DFT results

Q: What does derived from HSE06, and from the study of self-trapping (r2SCAN, with the carrier's self-interaction removed) give for cubic ZrTe3O8 [Ia-3, cubic]?
A: The computed energy gap minus the level depth of the self-trapped hole polaron is 2.93 eV.